1. HfNi2Al5 intermetallic (I4/mmm, tetragonal): r2SCAN volume of the unit cell 228.0 Å³, number of atoms in the cell 16, volume per atom 14.25 Å³
2. C6H10ClNPbS2 (P-1, triclinic): HSE06+D3 volume of the unit cell (42 atoms) 510.0 Å³
3. titanium palladium aluminum arsenide (TiPdAlAs) (Pmn2_1, orthorhombic): PBE volume of the unit cell 136.7 Å³, number of formula units Z 2
4. palladium gallium germanide (Pd4GaGe3) (Pm, monoclinic): r2SCAN volume of the unit cell (8 atoms) 127.8 Å³
5. PdAg (Pm-3m): EAM (force field) volume of the unit cell (Z = 1) 32.10 Å³
6. SnGa2Ir4Sr4Ge (I4mm, tetragonal): PBEsol volume of the unit cell 558.7 Å³, number of formula units Z 2
7. rubidium calcium ruthenium chloride (RbCaRuCl6) (P312, trigonal): r²SCAN+rVV10 volume of the unit cell 270.7 Å³, number of formula units Z 1
8. ruthenium platinum nickel germanide (RuPtNi2Ge4) (Pm, monoclinic): PBEsol volume of the unit cell 115.6 Å³, number of atoms in the cell 8
9. thallium silver uranium sulfide (Tl3AgU2S6) (C2/m, monoclinic): r²SCAN+rVV10 volume of the unit cell (24 atoms) 612.7 Å³
10. Sb6S4Te5 (C2/m, monoclinic): HSE06+D3 volume of the unit cell 870.3 Å³, number of formula units Z 2, volume per atom 29.01 Å³
11. platinum (I4/mmm, tetragonal): PBEsol volume of the unit cell (2 atoms) 30.39 Å³, volume per atom 15.19 Å³
12. niobium molybdenum nitride (NbMoN2) (P3m1, trigonal): r2SCAN volume of the unit cell (8 atoms) 83.23 Å³, volume per atom 10.40 Å³
13. TaNbN2 (P-6m2): r²SCAN+D3(BJ)-ATM volume of the unit cell 42.27 Å³, number of formula units Z 1
14. Ga3Ge (Fm-3m): r²SCAN+rVV10 volume of the unit cell 289.1 Å³, number of formula units Z 4
15. carbon (Fd-3m, cubic): revTPSS volume of the unit cell (8 atoms) 45.12 Å³
16. calcium yttrium sulfide (CaYS2) (P6_3/mmc, hexagonal): r2SCAN volume of the unit cell 176.7 Å³, number of atoms in the cell 8
17. D023 HfAl3 (I4/mmm): r2SCAN volume of the unit cell (16 atoms) 269.8 Å³
18. Mo3WS4Se4 (P3m1, trigonal): GFN1-xTB (tight binding) (remark: doubtful: it relaxed to a cell whose proportions differ from the given one's by over 8%) volume of the unit cell 222.0 Å³, number of formula units Z 1
19. chalcopyrite copper indium sulfide (I-42d, tetragonal): PET-OMat-S (machine-learned potential) volume of the unit cell (16 atoms) 347.6 Å³
20. Pt3Au intermetallic (Pm-3m, cubic): revPBE volume of the unit cell 65.38 Å³, number of atoms in the cell 4
21. cubic yttrium hydride oxide (F-43m, cubic): PBE volume of the unit cell (12 atoms) 148.6 Å³
22. cesium lithium chromium hydride (Cs2LiCrH6) (P-3m1, trigonal): r2SCAN volume of the unit cell 169.9 Å³, number of formula units Z 1, volume per atom 16.99 Å³
23. fcc gold: r²SCAN+D4 volume of the unit cell 69.36 Å³, number of atoms in the cell 4
24. barium tetrafluorostannate (Amm2, orthorhombic): PET-MAD-S 1.6 (machine-learned potential) volume of the unit cell (Z = 2) 227.2 Å³